Li2OsVO6 (space group R3); r²SCAN; magnetic moment 0.00 Bohr magnetons per atom
PbICl (space group Pnma); r²SCAN; magnetic moment 0.00 Bohr magnetons per atom
(11-21)-oriented covellite CuS surface (space group P63/mmc); r²SCAN; surface formation energy 0.53 J/m^2
SnGeSe2 (space group Pmc21), sheet, 3 layers; rev-vdW-DF2; energy of cleavage 0.53 J/m^2
Heusler LiPd2Ge; r²SCAN; theoretical density 8.88 g/cm3; cohesive energy 4.00 eV per atom; total DOS at the Fermi energy 0.41 per eV per atom
WTaN2 (space group P3m1); vdW-DF-cx; calculated bandgap energy 0.00 eV
LiCeCuP2 (space group P3m1); r²SCAN; shear modulus μ 49 GPa; elastic modulus (E) 123 GPa
ScNiBi (space group F-43m), in the YNiBi lattice; PBEsol; mean NN distance 2.767 Å; ⟨d⟩ from the Sc site to its 4 NNs 2.767 Å
chalcopyrite AgInS2; PET-MAD, in a cluster expansion on structures that the potential relaxed and DFT didn't; disordering temperature from a cluster expansion fitted to a machine-learning potential 1989 K; temperature of complete disorder from a cluster expansion fitted to a machine-learned potential 2033 K; cluster-expansion antisite content at 1000 K based on a machine-learning force field 0.0 %; cluster-expansion ordering energy based on a machine-learned interatomic potential 103 meV per atom
Ir on 2-plane AlP on GaP(110); PBEsol; base-10 logarithm of the density of mid-gap states 13.39 per eV and cm²; interfacial separation energy 2.29 J/m^2; interface slope parameter S 0.14
InGaAl2P4 (space group P-42m), Pb_In, 1/4 substitution; LDA (remark: doubtful: the moment doesn't fit the electron count, so bands are partly filled on this k-mesh); total spin moment per cell 0.877 Bohr magnetons; maximum spin magnetic moment on a single atom 0.132 Bohr magnetons
CsRuCuAs2 (space group I-4m2); r²SCAN; calculated bandgap energy 0.00 eV